DFT (PBE) predicts that ZnCd₃Te₂Se₂ (Fmm2) has a unit cell volume of 998.1 Å³ and a number of atoms in the cell of 32.